First-principles data

Compound & Space group & Functional & Remark & Result \\
\hline
rhombohedral HfTaCN & R3m & r²SCAN & - & total spin moment per formula unit 0.00 μB \\
tetragonal Ti$_2$AgAl & I4/mmm & optB86b-vdW & the magnetic order is undecided & magnetic moment per formula unit 0.00 μB \\
orthorhombic OsSbP & Pmn2$_1$ & r²SCAN & - & total spin moment per formula unit 0.00 μB \\
CsRbBi2 & P21/c & r²SCAN & - & total spin moment 0.00 μB/formula unit \\
cubic W$_3$Be & Pm$\bar{3}$n & GGA-PBE & - & net moment per formula unit 0.00 μB \\
orthorhombic MgRu$_2$Te$_5$ & Imm2 & r2SCAN+rVV10 & - & net magnetic moment 0.00 μB per formula unit \\
tetragonal MnAl$_2$B$_2$ & P4/mbm & optB86b-vdW & - & net magnetic moment 0.37 μB/formula unit \\
Mo2Fe & Fmmm & PW91 & another spin order may be lower & magnetic moment 2.16 μB per formula unit \\
elpasolite Cs2NaBiF6 & Fm-3m & GGA-PBE & - & total spin moment per formula unit 0.00 μB \\
AgMg2GaTe4 & I-42m & r²SCAN & - & total spin moment 0.00 μB per formula unit \\
foordite SnNb$_2$O$_6$ & - & r²SCAN & - & net moment 0.00 μB/formula unit \\
orthorhombic Na$_2$Si$_2$O$_5$ & Aem2 & r²SCAN & - & net moment 0.00 μB/formula unit \\
Gd2SiI2 & P-3m1 & r2SCAN+rVV10 & - & total magnetic moment 0.00 μB per formula unit \\
orthorhombic K$_4$Ti$_3$O$_6$F$_4$ & Fmm2 & r2SCAN+rVV10 & - & total magnetic moment 0.00 μB per formula unit \\
orthorhombic MgNiF$_4$ & Cmmm & PBE+U & other calculations of this phase find no net moment & net magnetic moment per f.u. 2.00 Bohr magnetons \\
cubic YRh$_2$ & Fd$\bar{3}$m & r²SCAN & - & net moment per formula unit 0.00 μB \\
orthorhombic Sr$_2$YNi$_3$O$_7$ & Pmm2 & PBE+U & - & net magnetic moment 0.00 μB per formula unit \\
tetragonal RaBa$_2$HfO$_5$ & P4mm & r²SCAN & - & net magnetic moment 0.00 μB per formula unit \\
orthorhombic Ti$_3$In$_5$ & Pmmm & r²SCAN & - & net magnetic moment 0.00 μB per formula unit \\
Ti6Rh7Al16 & Fm-3m & r²SCAN & the magnetic order is undecided & magnetic moment 0.69 μB per formula unit \\
hexagonal TaAlCo$_6$ & P$\bar{6}$m2 & WC & another spin order may be lower & magnetic moment 5.35 μB per formula unit \\
monoclinic Pt$_3$InAs$_5$ & P2$_1$/c & r2SCAN+rVV10 & - & total spin moment 0.00 μB per formula unit \\
chalcopyrite BeSiAs$_2$ & - & r²SCAN & - & magnetic moment 0.00 μB per formula unit \\
monoclinic Ag$_2$TiO$_3$ & C2/c & HSE & - & net magnetic moment 0.00 μB/formula unit \\
tetragonal MnFe & P4/mmm & r²SCAN & - & total magnetic moment 2.49 μB/formula unit \\
monoclinic BeZnSi$_2$As$_4$ & Pc & r²SCAN & - & magnetic moment 0.00 μB/formula unit \\
orthorhombic MnCoNi$_{14}$ & Amm2 & HSE & - & magnetic moment 17.16 μB per formula unit \\
cubic Rh$_2$CoAl & Fm$\bar{3}$m & r²SCAN & - & magnetic moment 3.0 μB per formula unit \\
tetragonal LiMgOsH$_6$ & P$\bar{4}$m2 & r²SCAN & the magnetic order is undecided & magnetic moment 0.00 μB/formula unit \\
cubic PuGe$_3$ & Pm$\bar{3}$m & PBEsol+SOC & not the ground state & magnetic moment 4.00 μB/formula unit \\
tetragonal FeRh$_4$AuGa$_2$ & P4/mmm & r²SCAN & doubtful: it relaxed to a cell whose proportions differ from the given one's by over 8%; another spin order may be lower & magnetic moment 5.02 μB per formula unit \\
Cs2Rb2(N3)3Br & Pn-3 & r²SCAN & - & magnetic moment 0.00 μB/formula unit \\